First-principles data

formula  space group  system  functional  result
Sr2Cu(AsO4)2  C2/m  -  DFT (r2SCAN)  elastic tensor component C46 1.6 GPa
film of Nb₃S₄(112̄0) [P6₃/m] on Ti₄O₅(100) [I4/m]  -  -  r²SCAN+rVV10  interface separation energy 1.66 J/m^2; smallest cross-interface atomic separation 2.19 Å; work function difference (Nb₃S₄ minus Ti₄O₅) 1.91 eV
Ca2ZnSi2O7  P-421m  electrons  r²SCAN with spin–orbit coupling  thermoelectric power at 600 K and a carrier density of 1e+18 cm⁻³ -490 μV/K; thermoelectric power at 600 K and a carrier density of 1e+19 cm⁻³ -294 μV/K; thermoelectric power at 600 K and a carrier density of 1e+20 cm⁻³ -121 μV/K
NiZnMg₃₀O₃₂  P4/mmm  -  r²SCAN+U  average Bader charge of Mg 1.74 e; average Bader charge of Zn 1.30 e; average Bader charge of Ni 1.25 e; average Bader charge of O -1.71 e
Al₂NiIr₂FeHf₂  P4̄m2  -  r²SCAN+SOC  density of states N(E) averaged over approximately E_F ± 0.2 eV 0.430 states/eV per atom; maximum magnitude of the site-projected orbital moment 0.010 Bohr magnetons
AgCuPSe4  I-4  -  r²SCAN+rVV10  real part of the dielectric constant at a wavelength of 633 nm 6.9; imaginary permittivity ε″ at 633 nm 1.2
BiCoRh₂  I4/mmm  spins 120° spiral  hybrid DFT (HSE06)  density of states N(E) averaged over approximately E_F ± 0.4 eV 0.294 states/eV per atom; largest single-site spin moment (m_max) 2.350 Bohr magnetons
palladium sulfide  P4₂/mmc  -  DFT (r2SCAN)  PDOS(E_F) of palladium 4d orbitals per eV per atom of Pd 0.084; PDOS(E_F) of sulfur 3p orbitals per eV per atom of S 0.028
NaMo3N4  P-3m1  -  DFT (r2SCAN)  calculated density 7.31 g/cc; decomposition energy ΔE_d (compound minus competing phases) -26 meV/atom; cohesion energy 5.23 eV atom⁻¹; density of states at the Fermi level 0.16 per eV per atom
KC₂O₄N₅·2H₂O  P1  -  r²SCAN+rVV10  Pugh's ratio B/G 3.35; P-wave velocity V_P 3.72 km s⁻¹; S-wave velocity V_S 1.72 km s⁻¹; average sound speed v_avg 1.94 km s⁻¹; Debye temperature (Θ_D) 260 K; amorphous limit of the lattice thermal conductivity 0.81 W/(m K)
SnIrZr  P6̄2m  -  DFT (r2SCAN)  N(E_F) with SOC 0.15 per eV per atom
FeNi₂Se₄  C2/m  -  DFT (r2SCAN)  mean vibrational wavenumber of the Ni sublattice 179 cm^-1; mean vibrational wavenumber of the Fe sublattice 132 cm^-1; mean vibrational wavenumber of the Se sublattice 143 cm^-1
Sn₂Tl₂S₃  C2/c  -  r²SCAN+rVV10  Tl 6s orbital occupancy per atom 1.8; Tl 6s-band center vs. VBM (occupied states) -4.59 eV; Tl 6p orbital occupancy per atom 1.1; Sn 5s orbital occupancy per atom 1.7; Sn 5s-band center vs. VBM (occupied states) -5.57 eV; Sn 5p orbital occupancy per atom 1.8
WSeTe  C2/m  -3% biaxial strain in the (100) plane  optPBE-vdW  density of states N(E) averaged over approximately E_F ± 0.2 eV 0.306 states/eV per atom; E_strain 26.87 meV/atom; average in-plane stress (tensile positive) -5.667 GPa
Ta5W4Fe  P4/mmm  -  DFT (r2SCAN)  shortest Ta–Fe bond length 2.72 Å; shortest Ta–W bond length 2.77 Å
Sr2YUS6  P21/c  -  r²SCAN+rVV10 shifted to the HSE06 gap  RI at 589 nm (vibration direction 8° from a) 2.48; refractive index approximately perpendicular to (001) at a wavelength of 589 nm 2.50; real part of the refractive index for E ∥ b at 589 nm 2.51
monoclinic BaBiO3  C2/m  -  DFT (r2SCAN)  hole effective mass along [010] 0.49 m_0; m_h* (2° from c) 0.49 m_0; effective mass of holes at 2° to the bc-plane normal 2.6 m_0
KGdS2  R-3m  at 300 K  r²SCAN+rVV10  median group velocity of heat-carrying phonons along the direction of lowest thermal conductivity 1.6 km s⁻¹; median lifetime of heat-carrying phonons along the direction of lowest thermal conductivity 30 ps
Tl2SnSb2S6  P-3  -  hybrid DFT (HSE06)  calculated minimum direct energy gap 1.89 eV
film of YAg(110) [Pm3̄m] on Gd₂O₃(110) [Ia3̄]  -  -  r²SCAN+rVV10  smallest cross-interface atomic separation 2.15 Å; interface dipole 2.20 eV
InAuTe₂  I4̄2m  -  r²SCAN+rVV10  elastic tensor component C11 36.5 GPa; elastic tensor component C12 32.2 GPa; elastic tensor component C13 10.8 GPa; elastic tensor component C33 33.6 GPa; elastic tensor component C44 4.9 GPa; elastic tensor component C66 35.9 GPa
K2NbH6  P-62m  -  hybrid DFT (HSE06)  size of the largest magnetic moment inside any niobium atomic sphere 0.34 Bohr magnetons
ordered Ga₀.₅Al₀.₅N  I4̄2d  -  DFT (r2SCAN)  elastic shear modulus 122 GPa; Young's modulus of elasticity 304 GPa
LiNaPo  P4/nmm  -  r²SCAN+rVV10  absolute value of the nuclear quadrupole coupling constant of lithium 0.0075 MHz; Li NQR frequency ν_NQR (highest line) 0.0038 MHz; electric field gradient (EFG) V_zz at polonium nuclei 5.64 ×10²¹ V/m²; η_Q(Po) 0.00